At the Stillinger-Weber (force field) level, Hg<sub>2</sub>ZnTeS<sub>2</sub> (Imm2) shows a conventional cell volume of 312.1 Å³, a number of atoms in the cell of 12 and a volume per atom of 26.01 Å³.
At the DFT (r2SCAN) level, Sr<sub>8</sub>Bi<sub>4</sub>OF<sub>2</sub> (I4/mmm) shows a conventional cell volume of 901.8 Å³ and a number of formula units Z of 2.
According to MACE-MPA-0 (machine-learned potential), TaRhAu (I4mm) has a conventional cell volume of 99.16 Å³, a number of atoms in the cell of 6 and a volume per atom of 16.53 Å³.
According to DFT (PBEsol), KSbO3 (Pnma) has a conventional cell volume of 252.7 Å³ and a number of atoms in the cell of 20.
At the r2SCAN-L level, HgCdS<sub>2</sub> (Cm) shows a conventional cell volume of 418.8 Å³, a number of formula units Z of 4 and a volume per atom of 26.17 Å³.
According to PBE+U, Eu<sub>2</sub>MgMoO<sub>6</sub> (Fm-3m) has a conventional cell volume of 505.6 Å³ and a number of formula units Z of 4.
According to r2SCAN+rVV10, C<sub>9</sub>H<sub>6</sub>N<sub>2</sub>O<sub>5</sub> (P-1) has a conventional cell volume (Z = 2) of 425.0 Å³.
At the DFT (r2SCAN) level, Y<sub>7</sub>Fe<sub>4</sub>C<sub>9</sub> (C2/m) shows a conventional cell volume of 596.4 Å³ and a number of atoms in the cell of 40.
At the MACE-MPA-0+D3(BJ) (machine-learned potential) level, CdHgZn<sub>3</sub>Se<sub>5</sub> (Imm2) shows a conventional cell volume of 504.1 Å³, a number of atoms in the cell of 20 and a volume per atom of 25.20 Å³.
According to RPBE, NbRh3 (Pm-3m) has a conventional cell volume of 59.92 Å³, a number of formula units Z of 1 and a volume per atom of 14.98 Å³.
According to PBEsol+D3(BJ)-ATM, RbTaF<sub>6</sub> (rubidium hexafluorotantalate) (Fm-3m) has a conventional cell volume of 813.3 Å³ and a number of formula units Z of 4.
According to DFT (r2SCAN), Pb<sub>3</sub>S<sub>2</sub>Se (C2/c) has a conventional cell volume of 662.3 Å³ and a number of atoms in the cell of 24.
According to hybrid DFT (HSE06), BaOsRhP<sub>2</sub> (I-4m2) has a conventional cell volume (10 atoms) of 198.1 Å³ and a volume per atom of 19.81 Å³.
At the DFT (r2SCAN) level, orthorhombic calcium stannate shows a conventional cell volume of 247.4 Å³ and a number of atoms in the cell of 20.
According to PBE+D3(BJ), HfSn3Se8 (P-3m1) has a conventional cell volume of 304.7 Å³ and a number of atoms in the cell of 12.
According to MACE-MPA-0 (machine-learned potential), ZrZn (Pm-3m) has a conventional cell volume (Z = 1) of 37.11 Å³.
According to hybrid DFT (HSE06), Cu<sub>2</sub>SnTe<sub>3</sub> (Cc) has a conventional cell volume of 697.4 Å³ and a number of atoms in the cell of 24.
At the DFT (r2SCAN) level, cubic antiperovskite Mg<sub>3</sub>AsN shows a conventional cell volume of 74.30 Å³ and a number of atoms in the cell of 5.
According to hybrid DFT (HSE06), CsAuZnTeSe (C2/m) has a conventional cell volume of 666.4 Å³ and a number of formula units Z of 4.
At the DFT (r2SCAN) level, Au2SO3 (R-3) shows a conventional cell volume (hexagonal axes, Z = 6) of 722.9 Å³.
At the r2SCAN+SOC level, Ti4AsSiN2 (P-6m2) shows a conventional cell volume of 100.8 Å³ and a number of formula units Z of 1.
At the DFT (r2SCAN) level, Ag2CdGeSeTe3 (Cm) shows a conventional cell volume (Z = 2) of 491.2 Å³ and a volume per atom of 30.70 Å³.
At the DFT (PBEsol) level, WTa (Ama2) shows a conventional cell volume (16 atoms) of 271.3 Å³.
According to r2SCAN+U, CoGaCrO<sub>4</sub> (P4<sub>1</sub>22) has a conventional cell volume of 292.6 Å³ and a number of formula units Z of 4.
According to r2SCANh, Na<sub>4</sub>Ga<sub>2</sub>SnO<sub>7</sub> (P2<sub>1</sub>) has a conventional cell volume (Z = 2) of 390.6 Å³.
According to DFT (r2SCAN), Y<sub>3</sub>Bi<sub>5</sub>O<sub>4</sub> (C2) has a conventional cell volume of 592.3 Å³, a number of atoms in the cell of 24 and a volume per atom of 24.68 Å³.
According to DFT (LDA), MoF<sub>3</sub> (molybdenum trifluoride) (Pm-3m) (remark: doubtful) has a conventional cell volume of 61.49 Å³ and a number of formula units Z of 1.
At the PET-OMat-S (machine-learned potential) level, ScTiN<sub>2</sub> (P3m1) shows a conventional cell volume of 125.5 Å³ and a number of atoms in the cell of 12.
At the DFT (PBEsol) level, CuGe<sub>4</sub>Se<sub>3</sub>Te<sub>2</sub> (R3m) shows a conventional cell volume (hexagonal axes, 30 atoms) of 651.1 Å³.
According to vdW-DF2, Hf3Fe4Sn (R-3m) has a conventional cell volume (hexagonal axes, 24 atoms) of 387.9 Å³.
According to DFT (PBEsol), SrCa<sub>3</sub>Al<sub>4</sub>O<sub>10</sub> (P1) has a conventional cell volume of 207.9 Å³, a number of atoms in the cell of 18 and a volume per atom of 11.55 Å³.
According to PET-OMat-S (machine-learned potential), ordered K<sub>2</sub>S<sub>0.5</sub>Se<sub>0.5</sub> (P4/mmm) has a conventional cell volume of 220.6 Å³ and a number of atoms in the cell of 6.